Computed values

gold rhodium sulfide (AuRhS$_2$) (P2/c, No. 13) by vdW-DF3-opt1 => volume of the conventional unit cell 146.5 Å³, number of atoms in the cell 8
cesium iron titanium oxide (CsFeTiO$_4$) (P321, No. 150) by r2SCAN+U => volume of the conventional unit cell 271.9 Å³, number of formula units Z 2
CsRb2TiF7 (P4/mbm) by r2SCAN => volume of the conventional unit cell 402.6 Å³, number of atoms in the cell 22
Fe-Pt-Ni compound Fe$_2$Pt$_2$Ni$_7$ (C2/m, No. 12) by PET-OMat-S (machine-learned potential) => volume of the conventional unit cell (22 atoms) 262.6 Å³
As2O5 (Fdd2) by PBE+D3 => volume of the conventional unit cell 849.3 Å³, number of formula units Z 8
Fe-Cu-Zn compound FeCu$_2$Zn (P4/mmm, No. 123) by MACE-MPA-0 (machine-learned potential) => volume of the conventional unit cell (4 atoms) 50.01 Å³
Ba2Sr2Ru2O9 (P321) by r2SCAN => volume of the conventional unit cell 217.8 Å³, number of formula units Z 1
Cr$_2$OF$_5$ (Fdd2, No. 43) by r2SCAN+rVV10 => volume of the conventional unit cell (64 atoms) 805.8 Å³, volume per atom 12.59 Å³
Ca6MgCd3Al2 (I4mm) by SOGGA => volume of the conventional unit cell (24 atoms) 634.4 Å³, volume per atom 26.43 Å³
zirconium disulfide (ZrS$_2$) (Fd$\bar{3}$m, No. 227) by r2SCAN => volume of the conventional unit cell (48 atoms) 1146 Å³
Sc$_4$GaC$_2$Bi (P$\bar{6}$m2, No. 187) by PBEsol => volume of the conventional unit cell (8 atoms) 140.4 Å³, volume per atom 17.56 Å³
CsCl-type MgRh (Pm-3m) by MACE-MPA-0 (machine-learned potential) => volume of the conventional unit cell (2 atoms) 30.79 Å³
scandium fluoride (ScF$_3$) (Pm$\bar{3}$m, No. 221) by PBEsol => volume of the conventional unit cell (4 atoms) 65.28 Å³, volume per atom 16.32 Å³
sodium rhenium chloride (Na$_2$ReCl$_6$) (Fm$\bar{3}$m, No. 225) by PET-OMat-S (machine-learned potential) => volume of the conventional unit cell 936.3 Å³, number of formula units Z 4, volume per atom 26.01 Å³
NaO3 (Imm2) by r2SCAN => volume of the conventional unit cell 104.3 Å³, number of atoms in the cell 8
Na2LiInP2 (Ibam) by r2SCAN => volume of the conventional unit cell (24 atoms) 508.8 Å³
Pt-Al compound Pt$_2$Al$_3$ (P$\bar{3}$m1, No. 164) by PET-MAD (a learned potential that was trained on r2SCAN), at its own relaxed structure and not DFT's => volume of the conventional unit cell (5 atoms) 80.05 Å³
ordered SrIn$_{1.5}$Ga$_{0.5}$ (Cm, No. 8) by r2SCAN => volume of the conventional unit cell (12 atoms) 339.8 Å³
K$_6$BeMoO$_4$F$_6$ (R3m, No. 160) by r2SCAN => volume of the conventional unit cell (hexagonal axes, 54 atoms) 920.7 Å³
Tl3WBr8 (Cmc21) by r2SCAN+U+rVV10 => volume of the conventional unit cell (Z = 4) 1522 Å³, volume per atom 31.70 Å³
Ba2Al2P2N (I4/mmm) by r2SCAN => volume of the conventional unit cell 350.3 Å³, number of atoms in the cell 14
GeSi$_2$O$_6$ (C2, No. 5) by MACE-MPA-0+D3(BJ) (machine-learned potential) => volume of the conventional unit cell (Z = 2) 233.7 Å³, volume per atom 12.99 Å³
NaSc4Se5 (R-3m) by r2SCAN+rVV10 => volume of the conventional unit cell (hexagonal axes) 635.7 Å³, number of atoms in the cell 30
hafnium molybdenum nitride (HfMoN$_2$) (P$\bar{6}$, No. 174) by PBE => volume of the conventional unit cell (12 atoms) 139.7 Å³